rhombohedral CsRbSrSe2O8 [R3m, rhombohedral] | MACE-MPA-0 (machine-learned potential) | unit cell volume (hexagonal axes, Z = 3): 707.2 Å³ | volume per atom: 18.13 Å³
filled skutterudite Co4SnSb12 | DFT-r2SCAN | volume of the unit cell: 763.0 Å³ | number of atoms in the cell: 34
double perovskite Ba2ScTaO6 | OFR2 | cell volume (Z = 4): 552.7 Å³
tetragonal TaW5Ti2 [I4/mmm, tetragonal] | r²SCAN+SOC | unit-cell volume (Z = 2): 257.1 Å³ | volume per atom: 16.07 Å³
tetragonal V2NiRh5 [I4/mmm, tetragonal] | DFT-r2SCAN | unit cell volume: 209.6 Å³ | number of formula units Z: 2
NbGaCl6 [R-3] | DFT-r2SCAN | volume of the unit cell (hexagonal axes): 661.1 Å³ | number of atoms in the cell: 24
Sr4OSe3 [P4/mmm] | DFT-HSE06 | volume of the unit cell (Z = 1): 223.6 Å³
In3Se4 [C2/m] | MACE-MPA-0 (machine-learned potential) | cell volume (14 atoms): 380.3 Å³ | volume per atom: 27.17 Å³